First-principles data

Calculations on La4NiCo3O12 (space group P-1) with r²SCAN+U yield a second-order elastic constant C11 of 243 GPa, a second-order elastic constant C12 of 120 GPa, a second-order elastic constant C13 of 97.9 GPa, a second-order elastic constant C22 of 287 GPa, a second-order elastic constant C23 of 140 GPa and a second-order elastic constant C33 of 262 GPa. Calculations on TlMnScF6 (space group P312) with r²SCAN+U shifted to the HSE06 gap yield a zero-frequency electronic refractive index of 1.54, an electronic part of the relative permittivity (εel) of 2.37, a n(589 nm) of 1.56, a birefringence in the long-wavelength limit of 0.010, a Δn at 589 nm of 0.010 and an Abbe number (νd) of 48. Calculations on PdSb2 (110) on top of Th3Sb4 (110) with r²SCAN+rVV10 with HSE06 band edges (remark: this method failed a lab check: a barrier's change between two metals on one substrate) yield a φBn of -0.05 eV and a φBp of 0.18 eV. With r²SCAN, we obtain for Sc2Mn3Ir (space group R-3m) (remark: doubtful: it relaxed to a cell whose proportions differ from the given one's by over 8%) an average volume per atom of 16.5 Å3/atom. Calculations on amorphous In50Hf24Zn14Sn12 oxide with r²SCAN+rVV10 (remark: a learned potential made the glass) yield a clamped-ion relative permittivity of 4.35 and an ε(0) of 19.0. With GGA-PBEsol, we obtain for Fe6PtPd (space group Fm-3m) a net magnetic moment μ of 2.06 μ_B/atom. Calculations on PtAl4B (space group I41/amd) with r²SCAN yield a color coordinate L* of 70, a CIE a* of -3, a color parameter b* of -6 and a colour coordinate C* (CIELAB) of 6. Calculations on K3Mg2SbO6 (space group C2/m) with r²SCAN yield a dNN(Sb–O) of 2.02 angstrom, a dNN(Mg–O) of 2.15 angstrom and a dNN(K–O) of 2.64 angstrom. With r²SCAN+rVV10 shifted to the HSE06 gap, we obtain for AuAsTe2 (space group P2) a calculated energy difference ΔE (absorption onset minus band gap) of 0.21 eV, an energy at which direct absorption first reaches 10 per micrometre of 1.51 eV, a linear absorption coefficient (direct transitions, 589 nm) of 37 per μm and an ideal PCE at 0.5 μm absorber thickness (direct transitions only) of 24.6 %. Calculations on the (10-10) surface of ZrNiAuAl (space group P-3m1) (11.0 Å film) with HSE06 (remark: doubtful: it includes the strain energy of another functional's geometry) yield a specific surface energy of 2.15 J/m². With r²SCAN, we obtain for Na3Mn3CrS8 (space group R-3m) a dNN(Mn–S) of 2.41 angstrom, a dNN(Cr–S) of 2.42 angstrom and a dNN(Na–S) of 2.81 angstrom. Calculations on WRu3 (space group P63/mmc) with r²SCAN yield a ρ × λ (worst axis) of 9.66 ×10⁻¹⁶ Ω m². Calculations on Tl substituting for Hg (site 2 of 2) in Hg3ZnSe4 (space group I-42m) (1 in 12) with r²SCAN yield an a of 6.079 angstrom, a unit cell dimension c of 12.13 angstrom, an average nearest-neighbor distance at the 4-coordinate dopant site of 2.797 angstrom and a relative variation of the volume per atom of 1.333 %. With r²SCAN+rVV10, we obtain for a-C75H25 (ρ = 2.478 g/cm³) (remark: a learned potential made the glass; this method failed its lab check; its conductivities tend to be low) an AF thermal conductivity at 100 K of 0.418 W/(m K), an AF thermal conductivity at 150 K of 0.772 W/(m K), an AF thermal conductivity at 200 K of 1.13 W/(m K), an AF thermal conductivity at 250 K of 1.44 W/(m K), an AF thermal conductivity at 400 K of 2.14 W/(m K) and an AF thermal conductivity at 500 K of 2.42 W/(m K). With r²SCAN, we obtain for the (001) surface of ErPtZn (space group Pnma) (top layer Er, then Pt) a half the trace of the surface stress tensor (tensile positive) of 0.2 N/m. Calculations on hexagonal Gd2O2S (space group P-3m1) with LDA yield a net magnetic moment μ of 2.80 μ_B/atom. Calculations on Ag3TaSe2S2 (space group Cmm2) with r²SCAN+rVV10 and r²SCAN yield an effective LO phonon energy ħω_LO of 30 meV. Calculations on TaIrSi (space group Pnma) with r²SCAN yield a ρ × λ (worst axis) of 62.7 ×10⁻¹⁶ Ω m². Calculations on Ba3In3Sn (space group C2/m) with r²SCAN yield a zz component of the Sn electric-field-gradient tensor in its principal axis system of 8.10 ×10²¹ V/m² and an EFG asymmetry (Sn) of 0.19. With r²SCAN, we obtain for the (10-11) surface of Mn4FeGa3 (space group P-31m) a specific surface energy of 1.64 J/m². With HSE06, we obtain for CdWF6 (space group C2/m) a size of the largest magnetic moment inside any tungsten atomic sphere of 0.91 μ_B. Calculations on Ta11Nb4B20 (space group Immm) with r²SCAN yield an intraband plasma frequency of 5.79 eV, a root-mean-square Fermi velocity of 7.30 ×10⁵ m/s, a resistivity–mean free path product (ρλ) of 11.2 ×10⁻¹⁶ Ω m², a minimum plasma energy ħω_p of 5.33 eV, a highest plasma frequency ωp in any direction of 6.35 eV and an electrical resistivity times electron mean free path (ρ·λ) for transport along the best axis of 9.01 ×10⁻¹⁶ Ω m². Calculations on TlGdMnS3 (space group Cmcm) with r²SCAN+rVV10 shifted to the HSE06 gap yield a na(589 nm) of 2.70, a RI at 589 nm (along b) of 2.54 and an index of refraction along c at a wavelength of 589 nm of 2.67. Calculations on NbSbO5 (space group Cc) with r²SCAN yield a self-trapping energy EST for electrons of 0.32 eV and a self-trapped electron level depth of 0.91 eV.